{"formula": "In2O3(110) [Ia-3]/Y2O3(110) [Ia-3] junction", "xc": "r2SCAN+rVV10", "work of separation [J/m²]": 2.95, "shortest distance across [Å]": 2.14, "interface dipole [eV]": 1.45}
{"formula": "orthorhombic Ag2SiO3", "sg": "P2_12_12_1, No. 19", "xc": "r2SCAN+rVV10", "work of adhesion to Au(111) by r2SCAN+rVV10 [J/m²]": 1.21, "energy of the interface with Au(111) by r2SCAN+rVV10 [J/m²]": 0.89, "wetting ratio with Au(111) by r2SCAN+rVV10": 0.51}
{"formula": "Be(10-10) [P6_3/mmc]/HfZrO4(101) [P-1] [baddeleyite (-101)]", "xc": "r2SCAN+rVV10 with HSE06 band edges", "remark": "this method failed a lab check: a barrier's change between two metals on one substrate", "electron barrier [eV]": 0.91, "hole barrier [eV]": 4.46}
{"formula": "tetragonal La2EuSi2", "sg": "P4/mbm, No. 127", "xc": "r2SCAN", "computed band gap [eV]": 0.00}
{"formula": "tetragonal YRhIrGe2", "sg": "P4/nmm, No. 129", "xc": "r2SCAN", "colour CIELAB (L*)": 74, "colour CIELAB (a*)": 0.00, "colour CIELAB (b*)": 3, "colour CIELAB (C*)": 3}
{"formula": "rhombohedral Sn3W(PO4)6", "sg": "R3, No. 146", "xc": "r2SCAN", "electrons per atom (filled shells, P 3p)": 1.0, "band centre from the valence band top (filled shells, P 3p) [eV]": -5.08, "electrons per atom (filled shells, O 2p)": 5.0, "band centre from the valence band top (filled shells, O 2p) [eV]": -2.81}
{"formula": "monoclinic SrPt4As6", "sg": "C2/c, No. 15", "xc": "r2SCAN", "hole mass (at 27° from a) [m_e]": 0.37, "hole mass (along b) [m_e]": 0.39, "hole mass (at 8° from [101]) [m_e]": 0.74}
{"formula": "rhombohedral Ti3TaCo4", "sg": "R-3m, No. 166", "xc": "PET-OMat-S (machine-learned potential)", "shear modulus (Hill average) [GPa]": 30.26, "Young's modulus (Hill average) [GPa]": 85.63, "elastic constant C11 [GPa]": 220.9, "elastic constant C12 [GPa]": 113.7, "elastic constant C13 [GPa]": 159.5, "elastic constant C33 [GPa]": 214.5}
{"formula": "orthorhombic SrNiGeZn2", "sg": "Cmcm, No. 63", "xc": "PBEsol", "remark": "without LO-TO splitting", "top optical phonon [cm-1]": 259}
{"formula": "tetragonal Sr2AgCuO4", "sg": "P4/mmm, No. 123", "case": "n-type carriers", "xc": "HSE06 + spin-orbit coupling", "Seebeck coefficient at 600 K (doping 1e+18 per cm³) [μV/K]": 29, "Seebeck coefficient at 600 K (doping 1e+19 per cm³) [μV/K]": 29, "Seebeck coefficient at 600 K (doping 1e+20 per cm³) [μV/K]": 29, "Seebeck coefficient at 600 K (doping 1e+21 per cm³) [μV/K]": 14}
{"formula": "rhombohedral ZnSnF6", "sg": "R-3, No. 148", "xc": "Boltzmann equation in r2SCAN", "share of the lattice thermal conductivity that is tunnelling between modes at 300 K by the Boltzmann equation in r2SCAN [%]": 7.36, "ratio of the best direction's lattice thermal conductivity to the worst's at 300 K by the Boltzmann equation in r2SCAN": 1.48, "lattice thermal conductivity in its worst direction at 300 K by the Boltzmann equation in r2SCAN [W/(m K)]": 4.46, "mean width of the phonons, as a share of their frequency, at 300 K by the Boltzmann equation in r2SCAN [%]": 3.23, "mean lattice thermal conductivity in r2SCAN at 300 K [W/(m K)]": 5.18}
{"formula": "tetragonal RhAs", "sg": "P4/nmm, No. 129", "xc": "HSE06", "computed band gap [eV]": 0.00, "measured": "RhAs (B31, Pnma): band gap = 0 eV (a metal, no gap)"}